Simulation summary

compound	symmetry	theory	result
NbRh2Al3	P4/mmm	optPBE-vdW	unit cell volume 88.17 Å³; number of formula units Z 1
BaIrZn	P4/nmm	r2SCAN	unit cell volume 143.2 Å³; number of formula units Z 2; volume per atom 23.86 Å³
Y6Al2O	Fm-3m	r2SCAN	unit cell volume 876.2 Å³; number of formula units Z 4; volume per atom 24.34 Å³
Mn2Hg5	P4/mbm	PBEsol	unit cell volume (14 atoms) 274.6 Å³; volume per atom 19.61 Å³
LaScPd2	P4/mmm	r2SCAN	unit cell volume 83.97 Å³; number of atoms in the cell 4; volume per atom 20.99 Å³
monoclinic TaNi3	-	revPBE+D3	unit cell volume 189.6 Å³; number of formula units Z 4
RuRhAl2	P4/mmm	PET-OMat-S (machine-learned potential)	unit cell volume 54.08 Å³; number of formula units Z 1
Ga2CrSe4	P-3m1	r2SCAN+rVV10	unit cell volume (7 atoms) 164.5 Å³
Sc2Pt3Ga	P-3m1	r2SCAN	unit cell volume 100.4 Å³; number of formula units Z 1; volume per atom 16.73 Å³
Pd2AlO6	Cmmm	r2SCAN	unit cell volume (Z = 4) 363.6 Å³
Ni2H	P-3m1	r2SCAN	unit cell volume (Z = 1) 22.98 Å³
Sr3Ti4Si16N28	P-43m	r2SCAN	unit cell volume 552.3 Å³; number of atoms in the cell 51
VTe2 (vanadium ditelluride)	Pa-3	r2SCAN	unit cell volume 313.2 Å³; number of formula units Z 4; volume per atom 26.10 Å³
ZrSnO4	Cmmm	r2SCAN	unit cell volume (12 atoms) 150.7 Å³
Ba2Pd6SbAs	R-3m	r2SCAN	unit cell volume (hexagonal axes) 689.1 Å³; number of atoms in the cell 30; volume per atom 22.97 Å³
cubic lead titanate	Pm-3m	revTPSS	unit cell volume (Z = 1) 61.62 Å³; volume per atom 12.32 Å³
Al2SSe2	Imm2	r2SCAN	unit cell volume (10 atoms) 243.8 Å³; volume per atom 24.38 Å³
HfPt3Se5Te3	P3m1	r2SCAN+rVV10	unit cell volume 284.3 Å³; number of atoms in the cell 12
CaIn2P2	P6_3/mmc	PET-MAD-S 1.6 (machine-learned potential)	unit cell volume (10 atoms) 249.0 Å³
orthorhombic perovskite SmRhO3	-	PBE	unit cell volume (Z = 4) 242.6 Å³
Hf4Zr2TiIrSi8	Pm	PET-OMat-S (machine-learned potential)	unit cell volume (Z = 1) 265.7 Å³; volume per atom 16.61 Å³
V2MoB6	P6/mmm	PBE	unit cell volume 73.62 Å³; number of atoms in the cell 9
TiSiO4 (titanium orthosilicate)	Cmmm	MACE-MPA-0+D3(BJ) (machine-learned potential)	unit cell volume 109.2 Å³; number of formula units Z 2
CsVMo2O8	P-3m1	r2SCAN+U	unit cell volume 227.6 Å³; number of atoms in the cell 12
AuIn2	I4/mcm	PBEsol	unit cell volume 260.3 Å³; number of formula units Z 4
rock-salt YBi	Fm-3m	PBE	unit cell volume 253.8 Å³; number of formula units Z 4
RbGa3S5	P2_1/c	r2SCAN+rVV10	unit cell volume (36 atoms) 901.1 Å³
Cs2Be2O3	P2_1/c	r2SCAN	unit cell volume (Z = 2) 287.8 Å³
TaRuN2	P6_3/mmc	PET-OMat-S (machine-learned potential)	unit cell volume (Z = 2) 82.97 Å³
Ba5Ga2Al3Pb	P-6m2	r2SCAN	unit cell volume (Z = 1) 349.9 Å³
InGaAlN3	Cm	PBE	unit cell volume (12 atoms) 151.5 Å³; volume per atom 12.63 Å³
GeSe	F-43m	rev-vdW-DF2	unit cell volume 250.9 Å³; number of formula units Z 4; volume per atom 31.36 Å³